First-principles data

According to r2SCAN meta-GGA, MgHfZnGa [Pmmm] has a 5d-projected electron count per Hf site in the occupied bands of 3.7, a normalized first moment of the occupied Hf 5d projected density of states about EF of -2.05 eV, a 3d-projected electron count per Zn site in the occupied bands of 9.9, a normalized first moment of the occupied Zn 3d projected density of states about EF of -7.46 eV, a 4s-projected electron count per Ga site in the occupied bands of 1.3 and a normalized first moment of the occupied Ga 4s projected density of states about EF of -6.77 eV. At the r2SCAN+rVV10 level, Cs3Pa3US8 [R-3m] shows a 5p-projected electron count per Cs site in the occupied bands of 6.0, a normalized first moment of the occupied Cs 5p projected density of states about EF of -10.19 eV, a 6d-projected electron count per Pa site in the occupied bands of 2.5, a 5f-projected electron count per Pa site in the occupied bands of 1.8, a normalized first moment of the occupied Pa 5f projected density of states about EF of -1.20 eV and a 6d-projected electron count per U site in the occupied bands of 2.2. At the r2SCAN meta-GGA level, Zr4C2SbP [P-6m2] shows a 4d-projected electron count per Zr site in the occupied bands of 2.9, a 2p-projected electron count per C site in the occupied bands of 3.3, a normalized first moment of the occupied C 2p projected density of states about EF of -3.17 eV, a 5s-projected electron count per Sb site in the occupied bands of 1.6, a normalized first moment of the occupied Sb 5s projected density of states about EF of -10.01 eV and a 5p-projected electron count per Sb site in the occupied bands of 3.5. At the r2SCAN meta-GGA level, LaMg6Sn6 [Immm] shows a 5d-projected electron count per La site in the occupied bands of 2.4, a normalized first moment of the occupied La 5d projected density of states about EF of -2.53 eV, a 4f-projected electron count per La site in the occupied bands of 0.2, a normalized first moment of the occupied La 4f projected density of states about EF of -1.13 eV, a 5s-projected electron count per Sn site in the occupied bands of 1.7 and a normalized first moment of the occupied Sn 5s projected density of states about EF of -7.37 eV. According to r2SCAN meta-GGA, Lu(IO3)3 [P2_1/c] has a 5d-projected electron count per Lu site in the occupied bands of 1.2, a Lu 5d-band center vs. VBM (occupied states) of -3.25 eV, a 4f-projected electron count per Lu site in the occupied bands of 14, a Lu 4f-band center vs. VBM (occupied states) of -1.81 eV, a 5p-projected electron count per I site in the occupied bands of 2.2 and an I 5p-band center vs. VBM (occupied states) of -4.91 eV. According to r2SCAN meta-GGA, TlCuSc2S4 [Cmcm] has a 3p-projected electron count per S site in the occupied bands of 4.8 and a S 3p-band center vs. VBM (occupied states) of -3.54 eV. According to r2SCAN meta-GGA, CaY12Ni6 [Im-3] has a 4d-projected electron count per Y site in the occupied bands of 2.1, a normalized first moment of the occupied Y 4d projected density of states about EF of -1.47 eV, a 3d-projected electron count per Ni site in the occupied bands of 8.9 and a normalized first moment of the occupied Ni 3d projected density of states about EF of -2.05 eV. According to r2SCAN meta-GGA, Ta4NbW4 [I4/mmm] has a 5d-projected electron count per Ta site in the occupied bands of 4.0, a normalized first moment of the occupied Ta 5d projected density of states about EF of -1.96 eV, a 4d-projected electron count per Nb site in the occupied bands of 4.4, a normalized first moment of the occupied Nb 4d projected density of states about EF of -1.75 eV, a 5d-projected electron count per W site in the occupied bands of 4.9 and a normalized first moment of the occupied W 5d projected density of states about EF of -2.30 eV. At the r2SCAN meta-GGA level, Ti6Fe5Ru [Immm] shows a 3d-projected electron count per Ti site in the occupied bands of 2.9, a normalized first moment of the occupied Ti 3d projected density of states about EF of -2.53 eV, a 3d-projected electron count per Fe site in the occupied bands of 7.0, a normalized first moment of the occupied Fe 3d projected density of states about EF of -2.07 eV, a 4d-projected electron count per Ru site in the occupied bands of 7.4 and a normalized first moment of the occupied Ru 4d projected density of states about EF of -3.28 eV. At the r2SCAN+U level, TlFeNpO6 [P-31c] shows a 6s-projected electron count per Tl site in the occupied bands of 0.8, a Tl 6s-band center vs. VBM (occupied states) of -5.58 eV, a 6p-projected electron count per Tl site in the occupied bands of 0.6, a Tl 6p-band center vs. VBM (occupied states) of -3.46 eV, a 3d-projected electron count per Fe site in the occupied bands of 5.6 and a Fe 3d-band center vs. VBM (occupied states) of -5.55 eV. According to r2SCAN meta-GGA, La2RuAgGa [P2_1/m] has a 4d-projected electron count per Ag site in the occupied bands of 9.7, a normalized first moment of the occupied Ag 4d projected density of states about EF of -5.21 eV, a 4s-projected electron count per Ga site in the occupied bands of 1.3, a normalized first moment of the occupied Ga 4s projected density of states about EF of -6.37 eV, a 4p-projected electron count per Ga site in the occupied bands of 2.1 and a normalized first moment of the occupied Ga 4p projected density of states about EF of -2.43 eV. At the r2SCAN meta-GGA level, Mn2InCr3Se8 [R-3m] shows a 3d-projected electron count per Mn site in the occupied bands of 5.3, a Mn 3d-band center vs. VBM (occupied states) of -3.34 eV, a 5s-projected electron count per In site in the occupied bands of 1.0, an In 5s-band center vs. VBM (occupied states) of -6.42 eV, a 5p-projected electron count per In site in the occupied bands of 1.6 and a 3d-projected electron count per Cr site in the occupied bands of 4.7. At the r2SCAN+rVV10 level, Ba2InAsS5 [Cmc2_1] shows a 5p-projected electron count per Ba site in the occupied bands of 6.0, a Ba 5p-band center vs. VBM (occupied states) of -12.06 eV, a 4s-projected electron count per As site in the occupied bands of 1.9, an As 4s-band center vs. VBM (occupied states) of -9.74 eV, a 4p-projected electron count per As site in the occupied bands of 2.6 and a 5s-projected electron count per In site in the occupied bands of 0.9. At the r2SCAN meta-GGA level, Ba4PdO6 [R-3c] shows a 5p-projected electron count per Ba site in the occupied bands of 5.8, a Ba 5p-band center vs. VBM (occupied states) of -11.29 eV, a 4d-projected electron count per Pd site in the occupied bands of 8.0, a Pd 4d-band center vs. VBM (occupied states) of -3.71 eV, a 2p-projected electron count per O site in the occupied bands of 5.2 and an O 2p-band center vs. VBM (occupied states) of -1.92 eV. According to r2SCAN+rVV10, C6H16I2N2Pt [C2/c] has a 2p-projected electron count per C site in the occupied bands of 3.0, a C 2p-band center vs. VBM (occupied states) of -5.74 eV, a 5p-projected electron count per I site in the occupied bands of 5.4 and an I 5p-band center vs. VBM (occupied states) of -1.24 eV. At the r2SCAN+rVV10 level, Mn2SnS6 [C2/m] shows a 3d-projected electron count per Mn site in the occupied bands of 5.2, a Mn 3d-band center vs. VBM (occupied states) of -3.55 eV, a 5s-projected electron count per Sn site in the occupied bands of 1.2, a Sn 5s-band center vs. VBM (occupied states) of -8.42 eV, a 5p-projected electron count per Sn site in the occupied bands of 2.0 and a 3p-projected electron count per S site in the occupied bands of 4.6. At the r2SCAN+rVV10 level, Tl2PbHfTe4 [C2/c] shows a 5d-projected electron count per Hf site in the occupied bands of 2.7, a 5s-projected electron count per Te site in the occupied bands of 1.7, a Te 5s-band center vs. VBM (occupied states) of -11.49 eV, a 5p-projected electron count per Te site in the occupied bands of 4.4 and a Te 5p-band center vs. VBM (occupied states) of -2.86 eV. According to r2SCAN meta-GGA, Sc4Rh2AuIn [R-3m] has a 3d-projected electron count per Sc site in the occupied bands of 1.8, a normalized first moment of the occupied Sc 3d projected density of states about EF of -2.25 eV, a 4d-projected electron count per Rh site in the occupied bands of 8.4, a normalized first moment of the occupied Rh 4d projected density of states about EF of -2.47 eV, a 5d-projected electron count per Au site in the occupied bands of 9.5 and a normalized first moment of the occupied Au 5d projected density of states about EF of -5.51 eV. At the r2SCAN meta-GGA level, Sr2Mg(OH)6 [P2_1/c] shows a 2p-projected electron count per O site in the occupied bands of 5.2, an O 2p-band center vs. VBM (occupied states) of -1.82 eV, a 1s-projected electron count per H site in the occupied bands of 0.3 and a H 1s-band center vs. VBM (occupied states) of -4.73 eV. At the r2SCAN meta-GGA level, RbFeNpN3 [P-1] shows a 4p-projected electron count per Rb site in the occupied bands of 6.0, a Rb 4p-band center vs. VBM (occupied states) of -12.13 eV, a 3d-projected electron count per Fe site in the occupied bands of 6.2, a Fe 3d-band center vs. VBM (occupied states) of -3.66 eV, a 6d-projected electron count per Np site in the occupied bands of 1.8 and a Np 6d-band center vs. VBM (occupied states) of -3.75 eV. According to r2SCAN meta-GGA, AgIn2 [Cmmm] has a 4d-projected electron count per Ag site in the occupied bands of 9.8, a normalized first moment of the occupied Ag 4d projected density of states about EF of -5.29 eV, a 5s-projected electron count per In site in the occupied bands of 1.2, a normalized first moment of the occupied In 5s projected density of states about EF of -5.29 eV, a 5p-projected electron count per In site in the occupied bands of 2.0 and a normalized first moment of the occupied In 5p projected density of states about EF of -3.45 eV. According to r2SCAN+U, CrSbO4 [Cmmm] has a 2p-projected electron count per O site in the occupied bands of 5.0 and an O 2p-band center vs. VBM (occupied states) of -3.87 eV. According to r2SCAN+rVV10, MgCd3Cl8 [R-3m] has a 4d-projected electron count per Cd site in the occupied bands of 10, a Cd 4d-band center vs. VBM (occupied states) of -6.43 eV, a 3p-projected electron count per Cl site in the occupied bands of 5.7 and a Cl 3p-band center vs. VBM (occupied states) of -1.47 eV. According to r2SCAN+rVV10, Fr2TlInCl6 [Fm-3m] has a 6s-projected electron count per Tl site in the occupied bands of 1.9, a Tl 6s-band center vs. VBM (occupied states) of -3.07 eV, a 6p-projected electron count per Tl site in the occupied bands of 0.9, a 5s-projected electron count per In site in the occupied bands of 0.8, an In 5s-band center vs. VBM (occupied states) of -7.03 eV and a 5p-projected electron count per In site in the occupied bands of 1.5. At the r2SCAN+rVV10 level, YInTe2 [P3m1] shows a 4d-projected electron count per Y site in the occupied bands of 1.9, a 5s-projected electron count per In site in the occupied bands of 1.9, an In 5s-band center vs. VBM (occupied states) of -4.15 eV, a 5p-projected electron count per In site in the occupied bands of 1.0, a 5s-projected electron count per Te site in the occupied bands of 1.7 and a Te 5s-band center vs. VBM (occupied states) of -11.11 eV. At the r2SCAN meta-GGA level, Zr2CuAuIn2 [Pm] shows a 4d-projected electron count per Zr site in the occupied bands of 3.0, a Zr 4d-band center vs. VBM (occupied states) of -1.86 eV, a 3d-projected electron count per Cu site in the occupied bands of 9.6, a Cu 3d-band center vs. VBM (occupied states) of -3.55 eV, a 5d-projected electron count per Au site in the occupied bands of 9.4 and an Au 5d-band center vs. VBM (occupied states) of -5.43 eV. At the r2SCAN meta-GGA level, Ca2Rh4ZnGe3 [P-4m2] shows a 4p-projected electron count per Ge site in the occupied bands of 3.0 and a normalized first moment of the occupied Ge 4p projected density of states about EF of -3.63 eV. At the r2SCAN+U+rVV10 level, V2Br5Cl [P1] shows a 3d-projected electron count per V site in the occupied bands of 3.5, a V 3d-band center vs. VBM (occupied states) of -1.72 eV, a 4p-projected electron count per Br site in the occupied bands of 5.3, a Br 4p-band center vs. VBM (occupied states) of -2.04 eV, a 3p-projected electron count per Cl site in the occupied bands of 5.4 and a Cl 3p-band center vs. VBM (occupied states) of -2.82 eV. At the r2SCAN meta-GGA level, Cr2P (dichromium phosphide) [P-62m] shows a 3d-projected electron count per Cr site in the occupied bands of 5.1, a normalized first moment of the occupied Cr 3d projected density of states about EF of -2.22 eV, a 3p-projected electron count per P site in the occupied bands of 3.9 and a normalized first moment of the occupied P 3p projected density of states about EF of -4.81 eV. At the r2SCAN meta-GGA level, PdTi3Se6 [R-3] shows a 4d-projected electron count per Pd site in the occupied bands of 9.1, a normalized first moment of the occupied Pd 4d projected density of states about EF of -2.87 eV, a 3d-projected electron count per Ti site in the occupied bands of 2.7, a normalized first moment of the occupied Ti 3d projected density of states about EF of -2.95 eV, a 4p-projected electron count per Se site in the occupied bands of 4.5 and a normalized first moment of the occupied Se 4p projected density of states about EF of -3.59 eV. At the r2SCAN meta-GGA level, Y2Rh3Sb [P63/mmc] shows a 4d-projected electron count per Y site in the occupied bands of 2.1, a normalized first moment of the occupied Y 4d projected density of states about EF of -2.36 eV, a 4d-projected electron count per Rh site in the occupied bands of 8.4, a normalized first moment of the occupied Rh 4d projected density of states about EF of -2.42 eV, a 5s-projected electron count per Sb site in the occupied bands of 1.4 and a normalized first moment of the occupied Sb 5s projected density of states about EF of -10.59 eV. According to r2SCAN+rVV10, ZrH2I2Br2 [C2/m] has a 4d-projected electron count per Zr site in the occupied bands of 2.6, a 1s-projected electron count per H site in the occupied bands of 1.0, a H 1s-band center vs. VBM (occupied states) of -4.29 eV, a 5p-projected electron count per I site in the occupied bands of 5.2, an I 5p-band center vs. VBM (occupied states) of -1.75 eV and a 4p-projected electron count per Br site in the occupied bands of 5.3.